DFT results

[r²SCAN+rVV10] Sr₆IrPt in Amm2: lattice strain on going from bulk to free-standing monolayer = 0.0 %, center-to-center distance between adjacent layers in the bulk = 6.94 Å, closest interlayer contact distance = 4.32 Å
[HSE06 with spin–orbit coupling] SrBi2O4 in C2/m, holes: maximum PF/τ at room temperature = 18 ×10¹⁰ W/(m K² s), maximum PF/τ at 600 K = 29 ×10¹⁰ W/(m K² s), maximum PF/τ at 900 K = 33 ×10¹⁰ W/(m K² s)
[r²SCAN+rVV10 with HSE06 band edges] Cd3SeS2 in Fdd2, Li on Cd's site, site 16b at 0.01 0.42 0.51 (remark: further charges may be stable): zero-phonon transition energy for electron capture by the q = 0 defect = 1.62 eV, lattice relaxation energy for electron capture by the 0 charge state = 0.57 eV, average phonon energy for electron capture in charge state 0 = 21 meV, lower bound to the Huang-Rhys S factor for electron capture at a centre in charge state 0 = 27.5, classical NMP barrier (e⁻ capture, initial charge state 0) = 0.48 eV, free-to-bound emission peak (radiative electron capture, initial q = 0) = 1.05 eV
[r2SCAN meta-GGA] MgHfCu₂ in P4/mmm: reflectivity for light of wavelength 450 nm = 45 %, reflectivity for light of wavelength 550 nm = 49 %, reflectivity for light of wavelength 633 nm = 62 %, reflectivity for light of wavelength 650 nm = 64 %
[HSE06 hybrid DFT] zinc-blende GaP in F-43m, O on P's site next to a vacancy of P (remark: the host may rearrange around O_P–v_P(+2); O_P–v_P can rearrange into a lower defect): metastable (2+/+) charge transition level above the VBM = 0.70 eV, metastable (2+/+) charge transition level below the CBM = 1.53 eV
[r²SCAN with spin–orbit coupling] BaSi₇P₁₀ in P1, conduction electrons (remark: The undoped crystal's own electrons and holes change the coefficient by 10 μV/K or more up to 10¹⁸ per cm³ at 900 K, and the second set's often at heavier doping and lower temperature too. Those values hang on the gap, and on giving electrons and holes the same relaxation time. r2SCAN usually makes a gap too narrow. HSE06 gives these bands a gap of 1.38 eV): S (900 K, doping 1e+18 cm⁻³) = -597 μV K⁻¹, S (900 K, doping 1e+19 cm⁻³) = -440 μV K⁻¹, S (900 K, doping 1e+20 cm⁻³) = -254 μV K⁻¹, S (900 K, doping 1e+21 cm⁻³) = -102 μV K⁻¹
[r2SCAN meta-GGA] Cs₂RbLuF₆ in Fm-3m: elastic modulus c11 = 74.8 GPa, elastic modulus c12 = 12.6 GPa, elastic modulus c44 = 6.5 GPa
[vdW-DF-cx] MoRu₂Ni in P-6m2, pressurized to 4.5 GPa: electronic density of states near the Fermi level (within about 0.2 eV) = 1.306 states/eV per atom, average Fermi velocity = 3.122 10⁵ m/s
[HSE06 hybrid DFT] SrNi2As2 in I4/mmm, +3% biaxial strain in the (100) plane, other dimensions held: lowest ω_opt(Γ) (< 0 if imaginary) = -48.44 cm⁻¹
[DFT (PBEsol)] ordered Ba₀.₅Sr₀.₅O₂ in Cmmm: average volume per atom = 15 Å^3/atom
[r²SCAN+U+rVV10] KCr₂F₁₂ in P-1: mass density = 3.25 g/cc
[DFT (PBEsol)] Pb3SnHf2O9 in P4/mmm, at 1.5 GPa: computed Eg = 2.5 eV
[r2SCAN meta-GGA] C14 VBe₂ in P6₃/mmc: optical dielectric constant (real part, 633 nm) = -2.4, ε2 at 633 nm = 26
[r2SCAN meta-GGA] ZrPdAgTl in F-43m: formation energy = -0.3 eV atom⁻¹
[r2SCAN meta-GGA] rock salt TiN, evaluated at temperature T = 600 K (remark: metallic, and in good metals electrons carry most of the heat; by r2SCAN, their part is 44 W/(m K) at 300 K; the lattice part leaves out scattering by electrons, so may be too high): lattice heat conductivity = 37 W/m·K, kL (no isotope scattering) = 42 W/m·K, lattice thermal conductivity of a polycrystal with 100 nm grains = 19 W/m·K, lattice thermal diffusivity (D_lat) = 9.3 mm²/s, constant-volume volumetric heat capacity ρc_v = 4.02 MJ/(m³ K), specific-heat-weighted anharmonic phonon linewidth in percent of frequency = 3.0
[r2SCAN meta-GGA] Zn₂In₃ in P6₃/mmc: average volume per atom = 22 Å^3/atom
[r²SCAN+rVV10] CaSc₂Te₃ in P-3m1: formation energy = -1.5 eV atom⁻¹
[r²SCAN+rVV10] amorphous silicon-nitrogen (56 at.% Si and 44 at.% N, mass density 2.637 g cm⁻³) (remark: a learned potential made the glass): minimum thermal conductivity κ_min at room temperature from the Cahill model = 1.4 W/m·K, Cahill minimum lattice thermal conductivity κ_min at high temperature = 1.9 W/m·K, longitudinal sound velocity vl = 9.04 km s⁻¹, vT = 5.35 km s⁻¹
[r²SCAN+rVV10] Sc2GaP in Cmcm: mass density = 4.10 g/cc, signed distance to the hull of all other phases (positive above) = 9 meV/atom, cohesion energy = 4.94 eV atom⁻¹, electronic density of states at the Fermi level N(EF) = 0.47 per eV per atom
[HSE06 with spin–orbit coupling] LaZnPO in P4/nmm, conduction electrons: maximum PF/τ at room temperature = 2.8 ×10¹⁰ W/(m K² s), maximum PF/τ at 600 K = 7.9 ×10¹⁰ W/(m K² s), maximum PF/τ at 900 K = 19 ×10¹⁰ W/(m K² s)
[r2SCAN meta-GGA] (10-12) YAl₂Ge₂ surface in P-3m1: work function Φ = 4.2 eV
[DFT (PBEsol)] SrHfO₃ in Cmcm: lowest ω_opt(Γ) (< 0 if imaginary) = 56.65 cm⁻¹, average ε∞ = 4.427, orientationally averaged refractive index in the long-wavelength limit = 2.104
[DFT (PBEsol)] Ba₂TlTaO₆ in Fm-3m, -1.6% [001] uniaxial strain: average volume per atom = 15 Å^3/atom
[r²SCAN with spin–orbit coupling] Sr₅H(PO₄)₃ apatite: valence-band spin splitting Δv = 0.00 meV, VB spin-splitting coefficient α = 0.00 eV Å, spin-orbit-induced spin splitting in the conduction band = 0.00 meV, SOC-induced spin-splitting parameter α (conduction band) = 0.00 eV Å
[r²SCAN+rVV10 shifted to the HSE06 gap] C₄H₁₂CuN₁₀O₈ in P2₁/c: principal refractive index at 589 nm (axis inclined 7° to c) = 1.68, refractive index (589 nm, nearly ⊥ bc plane) = 1.96, index of refraction along b at a wavelength of 589 nm = 2.11
[r2SCAN meta-GGA] RhGe on Si(110): interfacial energy γ = -0.0159 J m-2
[r2SCAN meta-GGA] Ge(PO₄)F in Pnma, evaluated at temperature T = 300 K: intragrain lattice thermal conductivity along a for a grain size of 100 nm = 6.1 W/m·K, single-grain lattice thermal conductivity κl (b axis, 100 nm grain) = 8.4 W/m·K, lattice contribution to the thermal conductivity along c within one grain of size 100 nm = 3.5 W/m·K
[r2SCAN meta-GGA] Mg2Co5GeB2 in P4/mbm (remark: the magnetic order is undecided): largest atomic magnetic moment = 0.44 Bohr magnetons, magnetization = 0.00 T, magnitude of the spin polarization at the Fermi level = 0.00 %, energy change from FM to the most stable non-FM ordering = -4 meV per magnetic atom
[r²SCAN+U shifted to the HSE06 gap] ZnNiO(AsO₄) in Pnma: refractive index in the long-wavelength limit = 2.12, clamped-ion dielectric permittivity ε(∞) = 4.48, refractive index at a wavelength of 589 nm = 2.37, birefringence in the long-wavelength limit = 0.273, birefringence Δn at 589 nm = 0.431, photon energy hν at the 1 per micron onset of direct absorption = 2.32 eV
[r2SCAN meta-GGA] La₃In₂Al₄ in C2/m: average interband contribution to Im(ε) in the 800–2500 nm range = 17
[r²SCAN+rVV10] film of Cu(111) on SnO₂(101), lattice match 2: shortest nearest-neighbor distance across the interface = 1.94 Å, interface dipole barrier = -0.905 eV
[r2SCAN meta-GGA] LiYTe₂ in R-3m: mass density = 5.03 g/cc, signed distance to the hull of all other phases (positive above) = -28 meV/atom, cohesion energy = 4.10 eV atom⁻¹